{"formula": "Ca2Mg2AsSe2Cl", "sg": "Imm2", "xc": "PBEsol+D3", "average volume per atom [Å³ per atom]": 22.7}
{"formula": "Sr3Ta4O12", "sg": "Im-3, cubic", "xc": "r2SCAN meta-GGA", "ħω_p [eV]": 3.8, "v_F,rms [×10⁶ m/s]": 0.63, "logarithmic moment ω_ln of the Eliashberg function [meV]": 35, "Allen–Dynes root-mean-square phonon frequency ω_2 [meV]": 49, "product λ⟨ω²⟩ of electron-phonon coupling strength and mean-square phonon energy [meV²]": 490, "energy below which phonons contribute 50% of the EPC constant λ [meV]": 40}
{"formula": "yttrium scandate", "sg": "Imma, orthorhombic", "xc": "OFR2", "formation energy per atom [eV atom⁻¹]": -3.62}
{"formula": "NdRu2Ge2(101)", "sg": "I4/mmm, tetragonal", "case": "terminated by Ge over Ru", "xc": "r2SCAN meta-GGA", "isotropic part of the surface stress tensor (positive for tension) [N/m]": 1.6}
{"formula": "Mn3GeAs4", "sg": "I-42m, tetragonal", "xc": "r2SCAN meta-GGA", "average volume per atom [Å³ per atom]": 23.6}
{"formula": "YCu4Ga6", "sg": "P-6m2, hexagonal", "case": "aluminum atom occupying a gallium lattice site (AlGa) (12-fold site), 1 in every 18 substituted", "xc": "DFT (PBEsol)", "energy of substitution [eV]": -0.09}
{"formula": "inverse spinel zinc orthostannate", "sg": "Imma, orthorhombic", "xc": "HSE06 hybrid DFT", "calculated bandgap [eV]": 2.81}
{"formula": "BaVO3(211)", "sg": "Pm-3m, cubic", "xc": "r2SCAN meta-GGA", "surface energy per unit area [J m⁻²]": 0.52}
{"formula": "copper(I) tetracyanoborate", "sg": "P-43m, cubic", "xc": "r2SCAN meta-GGA", "average volume per atom [Å³ per atom]": 15.6}
{"formula": "HfTiN2", "sg": "R-3m", "xc": "r2SCAN meta-GGA", "modulus of rigidity (G) [GPa]": 179, "Young's modulus (Y) [GPa]": 441}
{"formula": "Ti6PtAu", "sg": "Pm-3", "xc": "r2SCAN meta-GGA", "density ρ [g/cm^3]": 8.71, "decomposition energy ΔE_d (compound minus competing phases) [meV atom⁻¹]": 2, "crystal binding energy relative to isolated atoms [eV atom⁻¹]": 5.19, "DOS at the Fermi level [per eV per atom]": 0.74}
{"formula": "TaCu2In", "sg": "Fm-3m, cubic", "xc": "DFT (PBEsol)", "DOS within ~0.2 eV of E_F [states/eV per atom]": 0.486, "average band velocity magnitude at E_F [10⁵ m/s]": 3.608}
{"formula": "Y2W3Si4", "sg": "P21/c, monoclinic", "xc": "r2SCAN meta-GGA", "elastic tensor component C46 [GPa]": -1.2}
{"formula": "LaScRuGe2", "sg": "I-4m2, tetragonal", "xc": "r2SCAN meta-GGA", "B_0 [GPa]": 106}
{"formula": "Sr2GeF8", "sg": "C2/m, monoclinic", "case": "holes", "xc": "r2SCAN + SOC", "Seebeck coefficient α for a doping density of 1e+18/cm³ at 900 K [μV K⁻¹]": 824, "Seebeck coefficient α for a doping density of 1e+19/cm³ at 900 K [μV K⁻¹]": 626, "Seebeck coefficient α for a doping density of 1e+20/cm³ at 900 K [μV K⁻¹]": 428, "Seebeck coefficient α for a doping density of 1e+21/cm³ at 900 K [μV K⁻¹]": 232}
{"formula": "2-MnP4", "sg": "P-1", "case": "Se on P's site, site 2i at 0.3 0.65 0.42", "xc": "r2SCAN with HSE06 band edges", "remark": "further charges may be stable", "ZPL position for hole capture by a center of charge 0 [eV]": 1.11, "Franck–Condon relaxation energy on hole trapping by the 0 charge state [eV]": 0.31, "mean phonon energy E_ph for capture of a hole by the 0 charge state [meV]": 39, "lower-bound estimate of the Huang–Rhys parameter S for hole trapping in charge state 0": 7.8, "ΔE_b (classical, nonradiative hole capture, q = 0) [eV]": 0.53, "free-to-bound emission peak (radiative hole capture, initial q = 0) [eV]": 0.81}
{"formula": "TiMoC2(10-10)", "sg": "R-3m, rhombohedral", "case": "4.4 Å thick film", "xc": "N12-SX", "remark": "doubtful: it includes the strain energy of another functional's geometry", "surface energy per unit area [J m⁻²]": 3.90}
{"formula": "KTaH2Cl8", "sg": "P-1, triclinic", "xc": "r2SCAN+rVV10", "m_h* at 23° from [1−10] [m_e]": 4.2, "m_h* at 12° from [110] [m_e]": 8.9, "hole effective mass at 19 degrees from the direction perpendicular to the ab plane [m_e]": 39}
{"formula": "CsBeF3", "sg": "Pnma", "xc": "GW (G0W0 from r2SCAN)", "calculated direct gap E_g^dir [eV]": 11.55, "quasi-particle pole strength at the valence band top": 0.82, "Z factor at the conduction band edge": 0.90, "calculated E_g^SOC [eV]": 11.51, "calculated min. direct gap (incl. SOC) [eV]": 11.55}
{"formula": "La3SiO2N3", "sg": "Fmm2, orthorhombic", "xc": "HSE06 hybrid DFT", "calculated direct gap E_g^dir [eV]": 2.51, "calculated E_g^SOC [eV]": 2.45}
{"formula": "Ba3Zn4Ge4", "sg": "Immm, orthorhombic", "xc": "r2SCAN meta-GGA", "interband contribution to ε_2 at 3 eV": 14, "interband contribution to ε_2 at 5 eV": 6.8}
{"formula": "CsDySiS4", "sg": "P212121, orthorhombic", "xc": "r2SCAN+rVV10", "electron DOS effective mass [m_e]": 2.9, "conduction band effective density of states N_c at 300 K [per cm³]": 1.3e+20, "energy distance from the lowest conduction band to the next [eV]": 0.00, "effective mass (holes) [m_e]": 2.2, "hole DOS effective mass [m_e]": 4.8, "effective density of states in the valence band at 300 K [per cm³]": 2.6e+20}
{"formula": "Fe2AlVO6", "sg": "Pna21, orthorhombic", "xc": "r2SCAN+U", "density ρ [g/cm^3]": 4.59, "decomposition energy ΔE_d (compound minus competing phases) [meV atom⁻¹]": 21}
{"formula": "WMoCo8Al2", "sg": "P3m1, trigonal", "xc": "r2SCAN meta-GGA", "remark": "doubtful", "formation energy per atom [eV atom⁻¹]": -0.05}
{"formula": "UNb3O10", "sg": "Fddd, orthorhombic", "xc": "r2SCAN+U", "B_0 [GPa]": 156}
{"formula": "K4Mg2PbSn", "sg": "Amm2, orthorhombic", "xc": "r2SCAN shifted to the HSE06 gap + SOC", "refractive index in the long-wavelength limit": 3.71, "optical dielectric constant": 13.8, "refractive index n (λ = 589 nm)": 2.77, "static electronic birefringence": 0.771, "Δn(589 nm)": 1.118, "photon energy hν at the 1 per micron onset of direct absorption [eV]": 0.54}
{"formula": "SrSnS3", "sg": "Cmcm", "case": "Sb substituting for S (5-fold site), 1 in 18", "xc": "r2SCAN+rVV10", "total spin magnetic moment of the cell [μ_B]": 1, "highest spin magnetic moment among all atomic sites [μ_B]": 0.404}
{"formula": "silver aluminum sulfide", "sg": "P3m1, trigonal", "case": "Ag(3d5/2) photoemission peak", "xc": "HSE06 hybrid DFT", "binding energy relative to the valence band maximum [eV]": 365.05}
{"formula": "Gd6CoTe2", "sg": "P-62m, hexagonal", "case": "uniaxially strained by -3% along [0001], zero transverse strain", "xc": "DFT (PBEsol)", "nearest-neighbor distance averaged over all atoms [angstrom]": 2.959, "smallest first-neighbour distance of cobalt [angstrom]": 2.721, "longest Co bond length in the first coordination shell [angstrom]": 2.721}
{"formula": "Ba2Ag2SbP", "sg": "P-6m2", "xc": "r2SCAN+rVV10 shifted to the HSE06 gap", "calculated blueshift of the absorption onset from the bandgap [eV]": 0.59, "photon energy hν at the 10 per micron onset of direct absorption [eV]": 1.86, "direct absorption coefficient at 589 nm [per μm]": 21, "ideal solar cell efficiency for a 0.5 μm thick absorber with direct absorption only [%]": 11.9}
{"formula": "PbRhPuO6", "sg": "P-31c, trigonal", "xc": "HSE06 hybrid DFT", "calculated bandgap [eV]": 1.59}
{"formula": "Y4HfZn5", "sg": "P4/mmm, tetragonal", "xc": "r2SCAN meta-GGA", "interband contribution to ε_2 at 0.5 eV": 35, "interband contribution to ε_2 at 0.75 eV": 15, "interband contribution to ε_2 at 1 eV": 15, "interband contribution to ε_2 at 1.25 eV": 19, "interband contribution to ε_2 at 1.5 eV": 22, "interband contribution to ε_2 at 2 eV": 18}